According to r2SCAN, Rb2Ti(IO3)6 (space group R-3, #148) has a distance to the next valence band of 0.13 eV.
At the r2SCAN level, Mg2TaNi3Bi3 (space group Cc) shows a distance to the next valence band of 0.00 eV.
According to r2SCAN+rVV10, NH<sub>4</sub>SCN (space group #14) has a distance to the next valence band of 0.00 eV.
At the r2SCAN+rVV10 level, Sr<sub>8</sub>Ge<sub>3</sub>N<sub>4</sub> (space group #9) shows a distance to the next valence band of 0.01 eV.
At the r2SCAN level, In<sub>6</sub>Ba<sub>4</sub>O<sub>13</sub> (space group #45) shows a distance to the next valence band of 0.51 eV.
At the r2SCAN level, CaSrCs<sub>2</sub>F<sub>6</sub> (space group #123) shows a distance to the next valence band of 0.00 eV.
At the r2SCAN+rVV10 level, Cs5OCl2F (space group Cmc21) shows a distance to the next valence band of 0.00 eV.
At the r2SCAN level, SnCu<sub>4</sub>P<sub>10</sub> (space group #160) shows a distance to the next valence band of 0.02 eV.
According to r2SCAN, PaGeO<sub>4</sub>F (space group #12) has a distance to the next valence band of 0.01 eV.
According to r2SCAN, SnF<sub>3</sub> (space group #225) has a distance to the next valence band of 2.77 eV.
At the r2SCAN+rVV10 level, Sr2ZnSnSe5 (space group Cmc21) shows a distance to the next valence band of 0.11 eV.
According to r2SCAN+rVV10, NaInGa2Cl8 (space group P-3) has a distance to the next valence band of 0.36 eV.
At the r2SCAN level, CaCN2 (space group P21/c) shows a distance to the next valence band of 0.00 eV.
At the r2SCAN level, Ca2Ge (space group Pnma) shows a distance to the next valence band of 0.30 eV.
According to r2SCAN, tetragonal Na<sub>3</sub>PS<sub>4</sub> (space group #114) has a distance to the next valence band of 0.00 eV.
According to r2SCAN, PtTlF<sub>6</sub> (space group #148) has a distance to the next valence band of 0.38 eV.
According to r2SCAN, BiGa<sub>2</sub>AlB<sub>4</sub>O<sub>12</sub> (space group #5) has a distance to the next valence band of 0.54 eV.
According to r2SCAN, K3ReH8 (space group I-42m) has a distance to the next valence band of 2.69 eV.
According to r2SCAN, Rb2In4O7 (space group P-31m) has a distance to the next valence band of 0.00 eV.
At the r2SCAN level, CaSi<sub>2</sub>B<sub>2</sub>O<sub>8</sub> (space group #2) shows a distance to the next valence band of 0.28 eV.
At the r2SCAN level, Ba<sub>4</sub>KSb<sub>3</sub>O<sub>12</sub> (space group #229) shows a distance to the next valence band of 0.00 eV.
At the r2SCAN level, TiP2O7 (space group P21) shows a distance to the next valence band of 0.00 eV.
According to r2SCAN+rVV10, KDySiSe4 (space group P21, #4) has a distance to the next valence band of 0.01 eV.
At the r2SCAN level, K3LaGe2O7 (space group P63/mmc) shows a distance to the next valence band of 0.00 eV.
At the r2SCAN level, Rb2LaSmO4 (space group P2/m) shows a distance to the next valence band of 0.07 eV.
According to r2SCAN+rVV10, C<sub>6</sub>H<sub>11</sub>N<sub>3</sub> (space group #15) has a distance to the next valence band of 0.00 eV.
According to r2SCAN+rVV10, RbBr<sub>2</sub>F (space group #123) has a distance to the next valence band of 0.29 eV.
At the r2SCAN+rVV10 level, Rb<sub>2</sub>PH (space group #62) shows a distance to the next valence band of 0.00 eV.
At the r2SCAN+rVV10 level, C<sub>16</sub>H<sub>12</sub>BrNO<sub>2</sub> (space group #2) shows a distance to the next valence band of 0.00 eV.
According to r2SCAN+rVV10, Na3TmI6 (space group C2) has a distance to the next valence band of 0.00 eV.
At the r2SCAN+rVV10 level, C<sub>9</sub>H<sub>13</sub>F<sub>6</sub>N<sub>2</sub>O<sub>2</sub>PRu (space group #1) shows a distance to the next valence band of 0.07 eV.
According to r2SCAN+rVV10, InScNa<sub>2</sub>Br<sub>6</sub> (space group #146) has a distance to the next valence band of 1.26 eV.